DFT results

| Crystal | Space group | Method | Conventional cell volume [Å³] | Number of atoms in the cell |
|---|---|---|---|---|
| Si4Ge3 | C2/m | revPBE | 284.3 | 14 |